Computed values

Compound; Space group; Theory; Vzz at the Sn nucleus [×10²¹ V/m²]; Asymmetry parameter of the electric field gradient at Sn; Vzz at the Si nucleus [×10²¹ V/m²]; Asymmetry parameter of the electric field gradient at Si; Vzz at the As nucleus [×10²¹ V/m²]; Asymmetry parameter of the electric field gradient at As
tetragonal Cd2SnSiAs4; I-4; r2SCAN+rVV10; -0.66; 0.00; 0.165; 0.00; -13.8; 0.83